DFT results

compound & symmetry & theory & mean electronic relative permittivity & long-wavelength refractive index (mean over directions) \\
\hline
tetragonal BeZn₂CdSe₄ & P-42m & PBEsol+U & 6.962 & 2.639 \\